{"compound": "Ce2SeCl2F2", "space_group": "R-3m, #166", "method": "DFT-HSE06", "calculated layer band gap [eV]": 3.74}
{"compound": "Ce2SiI2", "space_group": "P-3m1", "method": "r²SCAN+rVV10", "calculated layer band gap [eV]": 0.00, "calculated layer gap of one spin [eV]": 0.66}
{"compound": "InAlS3", "space_group": "Cmc21, #36", "method": "DFT-HSE06", "calculated layer band gap [eV]": 3.28}
{"compound": "CoMnBr4", "space_group": "C2/m, #12", "method": "DFT-HSE06", "calculated layer band gap [eV]": 3.20}
{"compound": "GdYCBr2", "space_group": "P3m1, #156", "method": "DFT-HSE06", "calculated layer band gap [eV]": 1.32}
{"compound": "TiTaSe4", "space_group": "P2/m, #10", "method": "r²SCAN+rVV10", "calculated layer band gap [eV]": 0.00}
{"compound": "PdGeSe4", "space_group": "P2/m", "method": "r²SCAN+rVV10", "calculated layer band gap [eV]": 0.55, "calculated layer least direct gap [eV]": 0.94}
{"compound": "MnIrCl6", "space_group": "C2, #5", "method": "r²SCAN+U+rVV10", "calculated layer band gap [eV]": 0.00, "calculated layer gap of one spin [eV]": 2.93}
{"compound": "Hf2GaTe", "space_group": "Cmcm", "method": "r²SCAN+rVV10", "calculated layer band gap [eV]": 0.00}